Computed values

1. tetragonal ordered CdTe0.2S0.8 (I-4m2), tellurium antisite on the cadmium site, 2a site at x = 0, y = 0, z = 0, growth conditions giving the lowest defect formation energy: r2SCAN+rVV10 with HSE06 band edges (remark: further charges may be stable) formation energy with Fermi level in mid gap 2.09 eV
2. tetragonal zircon BiVO4, hydrogen at an interstitial site, growth conditions most conducive to defect formation: r2SCAN with HSE06 band edges (remark: further charges may be stable) formation energy with Fermi level in mid gap 0.16 eV
3. monoclinic Ca9CdO10 (C2/m), lithium on the cadmium site, growth conditions most conducive to defect formation: r2SCAN with HSE06 band edges (remark: further charges may be stable) formation energy with Fermi level in mid gap 0.02 eV
4. Janus SnSeS, aluminum on the tin site, growth conditions most conducive to defect formation: r2SCAN+rVV10 with HSE06 band edges formation energy with Fermi level in mid gap 0.91 eV
5. tetragonal ordered BeGe0.5Si0.5P2 (I-4), hydrogen at an interstitial site, growth conditions most conducive to defect formation: r2SCAN with HSE06 band edges formation energy with Fermi level in mid gap 1.82 eV
6. wurtzite GaP (P63mc), hydrogen at an interstitial site, growth conditions most conducive to defect formation: r2SCAN with HSE06 band edges formation energy with Fermi level in mid gap 2.39 eV
7. orthorhombic SrCaZnP2 (Cmc21), calcium-site vacancy, growth conditions most conducive to defect formation: r2SCAN with HSE06 band edges formation energy with Fermi level in mid gap 1.91 eV
8. orthorhombic AgAlP2S6 (Fdd2), oxygen on the sulfur site, 16b position, fractional coordinates 0.03, 0.27, 0.66, optimal growth conditions for forming the defect: r2SCAN with HSE06 band edges (remark: further charges may be stable) formation energy with Fermi level in mid gap 0.71 eV
9. orthorhombic Ca3Ti2O7 (Cmc21), oxygen-site vacancy, 4a site at x = 0, y = 0.32, z = 0.55, growth conditions giving the lowest defect formation energy: r2SCAN with HSE06 band edges (remark: further charges may be stable) formation energy with Fermi level in mid gap -3.00 eV
10. Ca5Ga6O14 (Cmc21), La on Ca's site, site 4a at 0 0.03 0, in the growth that favours it most: r2SCAN with HSE06 band edges formation energy with Fermi level in mid gap -1.37 eV
11. monoclinic ordered CdSnAs0.5P1.5 (C2), lithium on the cadmium site, growth conditions most conducive to defect formation: r2SCAN+rVV10 with HSE06 band edges formation energy with Fermi level in mid gap 0.59 eV
12. cubic La3YO6 (Ia-3), magnesium on the yttrium site, growth conditions most conducive to defect formation: r2SCAN with HSE06 band edges (remark: further charges may be stable) formation energy with Fermi level in mid gap 1.45 eV
13. stibiocolumbite (NbSbO4), antimony interstitial, growth conditions most conducive to defect formation: r2SCAN with HSE06 band edges (remark: further charges may be stable) formation energy with Fermi level in mid gap 1.69 eV
14. monoclinic Cs3Al2Sb3 (P21/m), hydrogen at an interstitial site, growth conditions most conducive to defect formation: r2SCAN+rVV10 with HSE06 band edges formation energy with Fermi level in mid gap 1.25 eV
15. tetragonal Cu6NbVTe8 (P-42m), fluorine on the tellurium site, 4n site at (0.25, 0.25, 0.37), growth conditions most favorable to the defect: r2SCAN+rVV10 with HSE06 band edges formation energy with Fermi level in mid gap 2.27 eV
16. monoclinic SrBi2O4 (C2/m), bismuth antisite on the strontium site, growth conditions most conducive to defect formation: r2SCAN+rVV10 with HSE06 band edges (remark: further charges may be stable) formation energy with Fermi level in mid gap -0.36 eV
17. pyrite-type SnO2 (Pa-3), Ga on Sn's site, in the growth that favours it most: r2SCAN with HSE06 band edges formation energy with Fermi level in mid gap 2.14 eV
18. wurtzite GaSb, antimony-site vacancy, growth conditions most conducive to defect formation: r2SCAN+rVV10 with HSE06 band edges formation energy with Fermi level in mid gap 1.81 eV
19. LaTaO4 (Cmc21), interstitial Ta, in the growth that favours it most: r2SCAN with HSE06 band edges (remark: further charges may be stable; The perfect crystal gains by a distortion that a defect or a carrier set off in another calculation, so it is probably unstable at 0 K, and these numbers are for the undistorted form) formation energy with Fermi level in mid gap -4.86 eV
20. orthorhombic ordered HgSe0.25S0.75 (Pmn21), sulfur-site vacancy, 4b position, fractional coordinates 0.25, 0.33, 0.11, optimal growth conditions for forming the defect: r2SCAN+rVV10 with HSE06 band edges (remark: further charges may be stable) formation energy with Fermi level in mid gap 0.05 eV
21. alpha-Si3N4 (P31c), Mn on Si's site, site 6c at 0.08 0.51 0, in the growth that favours it most: r2SCAN with HSE06 band edges (remark: further charges may be stable) formation energy with Fermi level in mid gap 1.84 eV
22. hexagonal AgCoO2 (P63/mmc), carbon on the oxygen site, Wyckoff 4f, x = 1/3, y = 2/3, z = 0.16, chemical potentials most favourable to this defect: r2SCAN with HSE06 band edges (remark: further charges may be stable) formation energy with Fermi level in mid gap 5.85 eV
23. monoclinic Y3ONS2 (C2/m), oxygen-site vacancy, growth conditions most conducive to defect formation: r2SCAN with HSE06 band edges (remark: further charges may be stable) formation energy with Fermi level in mid gap -0.60 eV
24. orthorhombic Mg2HgS3 (Fdd2), mercury antisite on the magnesium site, 16b position, fractional coordinates 0.0, 0.17, 0.5, optimal growth conditions for forming the defect: r2SCAN with HSE06 band edges (remark: further charges may be stable) formation energy with Fermi level in mid gap 0.09 eV